Computed values

crystal & space group & method & vibrational free energy F$_{vib}$ at T = 50 K [meV per atom] & vibrational free energy F$_{vib}$ at T = 100 K [meV per atom] & vibrational free energy F$_{vib}$ at T = 200 K [meV per atom] & vibrational free energy F$_{vib}$ at T = 600 K [meV per atom] & vibrational free energy F$_{vib}$ at T = 1000 K [meV per atom] \\
\hline
Ga$_5$P$_3$Se$_2$S & Pmm2 & r²SCAN & 40 & 37 & 21 & -125 & -342 \\